Calculated properties

r²SCAN run on tetragonal Y2Pd3AgGe4 (yttrium palladium silver germanide) (space group P-4m2) finished: plasma energy ħω_p = 5.22 eV, √⟨v_F²⟩ = 7.18 ×10⁵ m/s, ρλ = 13.4 ×10⁻¹⁶ Ω m², min. plasma freq. = 4.76 eV, maximum Drude plasma frequency = 5.43 eV, ρ × λ (best axis) = 12.3 ×10⁻¹⁶ Ω m²
r²SCAN run on monoclinic Zr2TiNi2Pd2As4 (space group Pm) finished: plasma energy ħω_p = 0.85 eV, √⟨v_F²⟩ = 1.74 ×10⁵ m/s, ρλ = 128 ×10⁻¹⁶ Ω m², min. plasma freq. = 0.51 eV, maximum Drude plasma frequency = 1.04 eV, ρ × λ (best axis) = 82.1 ×10⁻¹⁶ Ω m²